Calculated properties

DFT (LDA) gives ScYN2 [P4/nmm] a Hill-averaged shear modulus GH of 146.9 GPa, a Young's modulus (Voigt–Reuss–Hill average) of 352.7 GPa, a C11 of 389.8 GPa, a C12 of 104.9 GPa, a C13 of 93.13 GPa and a C33 of 404.9 GPa.
PET-OMat-S (machine-learned potential) gives Pb3S2Se [C2/c] a Hill-averaged shear modulus GH of 24.74 GPa, a Young's modulus (Voigt–Reuss–Hill average) of 63.56 GPa, a Hill-averaged Poisson ratio of 0.285, a longitudinal sound speed in the polycrystalline material of 3.301 km s⁻¹, a polycrystalline transverse sound velocity of 1.811 km s⁻¹ and a Debye temperature from elastic constants of 197.8 K.
PET-MAD-S 1.6 (machine-learned potential) predicts that WAlN2 [P3m1] has a Hill-averaged shear modulus GH of 134.2 GPa, a Young's modulus (Voigt–Reuss–Hill average) of 340.2 GPa, a C11 of 415.9 GPa, a C12 of 149.8 GPa, a C13 of 119.9 GPa and a C33 of 608.9 GPa.
rVV10 predicts that C12H4I4Se2S4 [P-1] has a Hill-averaged shear modulus GH of 8.95 GPa, a Young's modulus (Voigt–Reuss–Hill average) of 22.96 GPa and a Hill-averaged Poisson ratio of 0.282.
EAM (force field) gives Fe4Ni5Pt [Amm2] a Hill-averaged shear modulus GH of 55.73 GPa, a Young's modulus (Voigt–Reuss–Hill average) of 149.6 GPa, a Hill-averaged Poisson ratio of 0.342, a longitudinal sound speed in the polycrystalline material of 4.724 km s⁻¹, a polycrystalline transverse sound velocity of 2.314 km s⁻¹ and a Debye temperature from elastic constants of 344.2 K.
PET-OMat-S (machine-learned potential) gives MgZn2S2Se [Imm2] a Hill-averaged shear modulus GH of 25.23 GPa, a Young's modulus (Voigt–Reuss–Hill average) of 66.29 GPa, a Hill-averaged Poisson ratio of 0.314, a longitudinal sound speed in the polycrystalline material of 5.012 km s⁻¹, a polycrystalline transverse sound velocity of 2.610 km s⁻¹ and a Debye temperature from elastic constants of 309.0 K.
PET-OMAD-S (machine-learned potential) gives Sr2CuO2Cl [R-3m] a Hill-averaged shear modulus GH of 21.05 GPa, a Young's modulus (Voigt–Reuss–Hill average) of 55.90 GPa, a C11 of 88.96 GPa, a C12 of 42.89 GPa, a C13 of 35.46 GPa and a C33 of 82.23 GPa.
PET-OMAD-S (machine-learned potential) gives Sc3Ir2In [P4/mmm] a Hill-averaged shear modulus GH of 53.01 GPa, a Young's modulus (Voigt–Reuss–Hill average) of 136.0 GPa, a C11 of 194.2 GPa, a C12 of 57.81 GPa, a C13 of 82.95 GPa and a C33 of 119.4 GPa.
PET-OMat-S (machine-learned potential) gives Ti12Al6C5N [P-31m] a Hill-averaged shear modulus GH of 110.5 GPa, a Young's modulus (Voigt–Reuss–Hill average) of 260.4 GPa, a maximum phonon frequency at Γ (simulation cell) of 671.5 1/cm, a mixing enthalpy with respect to P63/mmc Ti2AlN and P63/mmc Ti2AlC of -4.548 meV/atom, a Hill-averaged Poisson ratio of 0.179 and a longitudinal sound speed in the polycrystalline material of 8.361 km s⁻¹.
PET-MAD-S 1.6 (machine-learned potential) predicts that RhSi2 [Fm-3m] has a Hill-averaged shear modulus GH of 5.21 GPa, a Young's modulus (Voigt–Reuss–Hill average) of 15.45 GPa, a C11 of 158.3 GPa, a C12 of 157.1 GPa, a C44 of 14.39 GPa and a Hill-averaged Poisson ratio of 0.484.
PET-OMat-S (machine-learned potential) predicts that WPdNi6 [P4/mmm] has a Hill-averaged shear modulus GH of 84.91 GPa, a Young's modulus (Voigt–Reuss–Hill average) of 223.7 GPa, a C11 of 277.3 GPa, a C12 of 167.8 GPa, a C13 of 167.5 GPa and a C33 of 272.4 GPa.
SevenNet-l3i5 (machine-learned potential) gives half-Heusler TaIrGe a Hill-averaged shear modulus GH of 37.67 GPa, a Young's modulus (Voigt–Reuss–Hill average) of 105.6 GPa, a C11 of 202.5 GPa, a C12 of 167.8 GPa, a C44 of 62.80 GPa and a Hill-averaged Poisson ratio of 0.402.
PET-OMat-S (machine-learned potential) gives Mg2Zr2Pt3 [R-3m] a Hill-averaged shear modulus GH of 37.66 GPa, a Young's modulus (Voigt–Reuss–Hill average) of 101.5 GPa, a C11 of 179.1 GPa, a C12 of 111.4 GPa, a C13 of 70.38 GPa and a C33 of 152.9 GPa.
PET-OMAD-S (machine-learned potential) gives BaZnCdGa2 [Imm2] a Hill-averaged shear modulus GH of 24.54 GPa, a Young's modulus (Voigt–Reuss–Hill average) of 62.90 GPa, a Hill-averaged Poisson ratio of 0.281, a longitudinal sound speed in the polycrystalline material of 3.486 km s⁻¹, a polycrystalline transverse sound velocity of 1.922 km s⁻¹ and a Debye temperature from elastic constants of 225.1 K.
PET-OMat-S (machine-learned potential) predicts that Hg5Zn2Te7 [I-4m2] has a Hill-averaged shear modulus GH of 15.71 GPa, a Young's modulus (Voigt–Reuss–Hill average) of 40.97 GPa, a C11 of 60.45 GPa, a C12 of 15.20 GPa, a C13 of 28.85 GPa and a C33 of 46.68 GPa.
DFT-PBEsol predicts that Ba3HfTi2O9 [P-3m1] has a Hill-averaged shear modulus GH of 112.1 GPa, a Young's modulus (Voigt–Reuss–Hill average) of 277.5 GPa, a C11 of 326.7 GPa, a C12 of 102.2 GPa, a C13 of 101.2 GPa and a C33 of 325.3 GPa.
PET-OMAD-S (machine-learned potential) predicts that InAlSe3 [R3c] has a Hill-averaged shear modulus GH of 27.40 GPa, a Young's modulus (Voigt–Reuss–Hill average) of 72.67 GPa, a C11 of 116.8 GPa, a C12 of 58.56 GPa, a C13 of 43.09 GPa and a C33 of 106.2 GPa.
DFT-PBEsol predicts that Na2PtSe2 [Cmc21] has a Hill-averaged shear modulus GH of 14.01 GPa, a Young's modulus (Voigt–Reuss–Hill average) of 37.13 GPa, a Hill-averaged Poisson ratio of 0.325, a longitudinal sound speed in the polycrystalline material of 3.012 km s⁻¹, a polycrystalline transverse sound velocity of 1.535 km s⁻¹ and a Debye temperature from elastic constants of 182.0 K.
SevenNet-0 (machine-learned potential) predicts that Eu2HFCl2 [P-4m2] (1:1 superlattice) has a Hill-averaged shear modulus GH of 21.72 GPa, a Young's modulus (Voigt–Reuss–Hill average) of 56.05 GPa, a maximum phonon frequency at Γ (simulation cell) of 905.2 1/cm, a Hill-averaged Poisson ratio of 0.290, a longitudinal sound speed in the polycrystalline material of 3.611 km s⁻¹ and a polycrystalline transverse sound velocity of 1.963 km s⁻¹.
PET-OMAD-S+D3(BJ) (machine-learned potential) gives SnSbSe3 [R-3] a Hill-averaged shear modulus GH of 15.92 GPa, a Young's modulus (Voigt–Reuss–Hill average) of 42.01 GPa, a C11 of 66.93 GPa, a C12 of 26.39 GPa, a C13 of 27.40 GPa and a C33 of 54.95 GPa.
DFT-PBEsol gives Ga2SbBi [P-4m2] a Hill-averaged shear modulus GH of 24.57 GPa, a Young's modulus (Voigt–Reuss–Hill average) of 62.67 GPa, a C11 of 83.12 GPa, a C12 of 21.64 GPa, a C13 of 34.79 GPa and a C33 of 69.54 GPa.
CHGNet 0.3.0 (machine-learned potential) predicts that MnPtO3 [R-3] has a Hill-averaged shear modulus GH of 31.96 GPa, a Young's modulus (Voigt–Reuss–Hill average) of 87.59 GPa, a Hill-averaged Poisson ratio of 0.370, a longitudinal sound speed in the polycrystalline material of 4.325 km s⁻¹, a polycrystalline transverse sound velocity of 1.964 km s⁻¹ and a Debye temperature from elastic constants of 288.4 K.
PET-OMAD-S (machine-learned potential) gives Pb2W2N5 [C2/m] a Hill-averaged shear modulus GH of 33.11 GPa, a Young's modulus (Voigt–Reuss–Hill average) of 87.52 GPa, a Hill-averaged Poisson ratio of 0.322, a longitudinal sound speed in the polycrystalline material of 3.603 km s⁻¹, a polycrystalline transverse sound velocity of 1.847 km s⁻¹ and a Debye temperature from elastic constants of 243.4 K.
DFT (r2SCAN) gives ordered Cd0.5Hg0.5Se [P-4m2] (1:1 superlattice) a Hill-averaged shear modulus GH of 14.37 GPa, a Young's modulus (Voigt–Reuss–Hill average) of 39.40 GPa, a Hill-averaged Poisson ratio of 0.371, a longitudinal sound speed in the polycrystalline material of 3.243 km s⁻¹, a polycrystalline transverse sound velocity of 1.467 km s⁻¹ and a Debye temperature from elastic constants of 159.8 K.
MACE-MPA-0 (machine-learned potential) gives Cs5AuO2S [P4/mmm] a Hill-averaged shear modulus GH of 8.78 GPa, a Young's modulus (Voigt–Reuss–Hill average) of 23.06 GPa, a C11 of 36.86 GPa, a C12 of 10.50 GPa, a C13 of 10.02 GPa and a C33 of 51.67 GPa.
DFT (r2SCAN) gives AlTaO4 [P2/c] a Hill-averaged shear modulus GH of 113.3 GPa, a Young's modulus (Voigt–Reuss–Hill average) of 292.6 GPa, a Hill-averaged Poisson ratio of 0.291, a longitudinal sound speed in the polycrystalline material of 7.167 km s⁻¹, a polycrystalline transverse sound velocity of 3.892 km s⁻¹ and a Debye temperature from elastic constants of 598.9 K.
PET-OMat-S (machine-learned potential) predicts that UCu2Si2 [I4/mmm] has a Hill-averaged shear modulus GH of 68.26 GPa, a Young's modulus (Voigt–Reuss–Hill average) of 172.2 GPa, a C11 of 190.3 GPa, a C12 of 67.65 GPa, a C13 of 95.28 GPa and a C33 of 190.6 GPa.
PET-OMat-S (machine-learned potential) predicts that IrPdSi2 [P21/m] has a Hill-averaged shear modulus GH of 73.35 GPa, a Young's modulus (Voigt–Reuss–Hill average) of 192.9 GPa, a Hill-averaged Poisson ratio of 0.315, a longitudinal sound speed in the polycrystalline material of 5.238 km s⁻¹, a polycrystalline transverse sound velocity of 2.722 km s⁻¹ and a Debye temperature from elastic constants of 368.7 K.
DFT-PBEsol gives BaSi4O9 [C2] a Hill-averaged shear modulus GH of 56.09 GPa, a Young's modulus (Voigt–Reuss–Hill average) of 149.6 GPa, a Hill-averaged Poisson ratio of 0.334, a longitudinal sound speed in the polycrystalline material of 7.392 km s⁻¹ and a polycrystalline transverse sound velocity of 3.692 km s⁻¹.
DFT-PBEsol gives Mg2Sc3AlO8 [R-3m] a Hill-averaged shear modulus GH of 78.79 GPa, a Young's modulus (Voigt–Reuss–Hill average) of 203.0 GPa, a maximum phonon frequency at Γ (simulation cell) of 651.2 1/cm, a mixing enthalpy with respect to Fd-3m MgAl2O4 and Fd-3m MgSc2O4 of 36.75 meV/atom, a Hill-averaged Poisson ratio of 0.288 and a longitudinal sound speed in the polycrystalline material of 8.636 km s⁻¹.
MACE-MPA-0 (machine-learned potential) predicts that VFe4Pd [F-43m] has a Hill-averaged shear modulus GH of 93.09 GPa, a Young's modulus (Voigt–Reuss–Hill average) of 237.1 GPa, a C11 of 274.6 GPa, a C12 of 124.1 GPa, a C44 of 107.3 GPa and a Hill-averaged Poisson ratio of 0.273.
rVV10 gives LaHI2 [R3m] a Hill-averaged shear modulus GH of 14.86 GPa, a Young's modulus (Voigt–Reuss–Hill average) of 37.39 GPa, a C11 of 68.06 GPa, a C12 of 17.54 GPa and a C13 of 10.13 GPa.